Calculated properties

crystal & symmetry & system & method & remark & result \\
\hline
tetragonal MgTaOs$_2$ & #123 & - & HSE06 hybrid DFT & - & K$_0$ 216 GPa \\
Fe(C4H4N8)(SCN)2·2H2O & P-1 & electrons & HSE06+SOC & The electrons are so heavy that they may hop rather than move in bands, which the calculation assumes & highest power factor normalised by the relaxation time at 300 K 4.1 ×10¹⁰ W/(m K² s); highest power factor normalised by the relaxation time at 600 K 3.0 ×10¹⁰ W/(m K² s); highest power factor normalised by the relaxation time at 900 K 2.2 ×10¹⁰ W/(m K² s) \\
PdPt3Sb8 & R-3 & - & r2SCAN meta-GGA & - & average atomic basin volume of palladium from Bader analysis 19.8 Å3; average atomic basin volume of platinum from Bader analysis 22.9 Å3; average atomic basin volume of antimony from Bader analysis 23.4 Å3 \\
tetragonal CaSc$_2$Pt$_3$ & #123 & - & r2SCAN meta-GGA & - & calculated density 10.52 g/cm^3; signed distance to the hull of all other phases (positive above) -3 meV atom⁻¹; cohesive energy 5.75 eV atom⁻¹; D(E$_F$) 0.50 per eV per atom \\
tetragonal MgRu$_2$Zn & #99 & - & r2SCAN meta-GGA & - & elastic stiffness constant C$_{11}$ 265 GPa; elastic stiffness constant C$_{12}$ 71.0 GPa; elastic stiffness constant C$_{13}$ 115 GPa; elastic stiffness constant C$_{33}$ 131 GPa; elastic stiffness constant C$_{44}$ 133 GPa; elastic stiffness constant C$_{66}$ 115 GPa \\
orthorhombic V$_3$CrRu$_4$ & #47 & - & r2SCAN meta-GGA & - & E$_f$ -0.23 eV atom⁻¹ \\
BaCdP2O7 & P-1 & at 300 K & r2SCAN meta-GGA & - & median mean free path of heat-carrying phonons 7.5 nm; v$_{median}$ of heat-carrying phonons 2.1 km s⁻¹; median phonon lifetime (heat-carrying modes) 3.4 ps \\
CrSi & P213 & - & r2SCAN meta-GGA & - & Re(ε) at 633 nm 9.1; imaginary part of the dielectric function at 633 nm 19 \\
orthorhombic Ag$_5$Cu & #47 & - & HSE06 hybrid DFT & - & E$_f$ 0.04 eV atom⁻¹ \\
rhombohedral Ga$_4$PSb$_3$ & #160 & - & DFT (PBEsol) & - & density of states within about 0.2 eV of the Fermi energy 0.047 states/eV per atom \\
amorphous Co61Ga20Zr19 & - & - & r2SCAN meta-GGA & a learned potential made the glass & harmonic heat capacity at 500 K 0.361 J g⁻¹ K⁻¹; harmonic heat capacity at 600 K 0.364 J g⁻¹ K⁻¹ \\
tetragonal CsSr$_2$Cr$_2$F$_{11}$ & #139 & - & r²SCAN+U & - & mean net atomic charge of Cs from Bader analysis 0.95 e; mean net atomic charge of Sr from Bader analysis 1.75 e; mean net atomic charge of Cr from Bader analysis 2.03 e; mean net atomic charge of F from Bader analysis -0.77 e \\